Computed values

HSE06 run on amorphous zinc-tin-oxygen (20 at.% Zn, 20 at.% Sn and 60 at.% O), germanium incorporated on the zinc site (GeZn) (remark: this method missed its lab check; a learned potential made the glass; only 2 of 6 sites gave a value) finished: σ[ε_vert(0→+1) − E_VBM] over sites = 0.02 eV
HSE06 run on amorphous aluminum-hafnium-oxygen (25 at.% Al, 12.5 at.% Hf and 62.5 at.% O), nickel incorporated on the aluminum site (NiAl) (remark: this method missed its lab check; a learned potential made the glass; often inside a band) finished: σ[ε_vert(-1→-2) − E_VBM] over sites = 0.33 eV
HSE06 run on amorphous zirconium-oxygen (33.3 at.% Zr and 66.7 at.% O), europium incorporated on the zirconium site (EuZr) (remark: this method missed its lab check; a learned potential made the glass) finished: σ[ε_vert(0→-1) − E_VBM] over sites = 0.34 eV, σ[ε_vert(-1→-2) − E_VBM] over sites = 0.29 eV, σ[ε_vert(-2→-1) − E_VBM] over sites = 0.52 eV